1. tetragonal SrIn<sub>2</sub>Ga<sub>2</sub> (I4/mmm, no. 139): r²SCAN indium 5s occupation number per atom 1.0, occupied In 5s band centre relative to E<sub>F</sub> -6.24 eV, indium 5p occupation number per atom 2.4, occupied In 5p band centre relative to E<sub>F</sub> -3.13 eV, gallium 4s occupation number per atom 1.2, occupied Ga 4s band centre relative to E<sub>F</sub> -6.08 eV
2. orthorhombic HfSn<sub>2</sub>SiO<sub>8</sub> (Immm, no. 71): r2SCAN+D3(BJ) V/N 11.1 Å³ per atom
3. CsBiSTe (R3m): GAM lowest zone-centre optic mode frequency (negative when imaginary) 17.12 1/cm, one-third of the trace of the high-frequency dielectric tensor 9.010, long-wavelength index of refraction (isotropic average) 3.002
4. tetragonal U(P<sub>2</sub>S<sub>6</sub>)<sub>2</sub> (I4<sub>1</sub>/a, no. 88): r2SCAN+rVV10 uranium 6d occupation number per atom 2.3, uranium 5f occupation number per atom 2.8, occupied U 5f band center relative to the valence band maximum -0.57 eV, phosphorus 3p occupation number per atom 2.8, sulfur 3p occupation number per atom 4.4, occupied S 3p band center relative to the valence band maximum -2.98 eV
5. Zn3TeS2 (Cc), holes: r2SCAN with spin–orbit coupling 300 K Seebeck coefficient when doped to 1e+18 carriers per cubic centimeter 464 μV K⁻¹, 300 K Seebeck coefficient when doped to 1e+19 carriers per cubic centimeter 274 μV K⁻¹, 300 K Seebeck coefficient when doped to 1e+20 carriers per cubic centimeter 128 μV K⁻¹, 300 K Seebeck coefficient when doped to 1e+21 carriers per cubic centimeter 48 μV K⁻¹
6. orthorhombic Al<sub>2</sub>W<sub>3</sub>O<sub>12</sub>: AM05 cell parameter a 12.762 angstrom, cell parameter along the b axis 9.121 angstrom, lattice parameter c 9.215 angstrom
7. tetragonal ordered Mg<sub>0.8</sub>Cd<sub>0.2</sub>S (I-4m2, no. 119), at 300 K: r²SCAN 3rd-order/2nd-order force ratio in percent for thermal displacements with classical statistics 21, Γ<sub>4ph</sub> as a percentage of Γ<sub>total</sub> for heat-carrying phonons 11, coherence contribution to lattice thermal conductivity in percent 1
8. B2 MgO: PBE0 E<sub>form</sub> -2.01 eV per atom; vs experiment: MgO (periclase, Fm-3m): formation enthalpy = -601.7 kJ/mol (298 K, coarse crystals)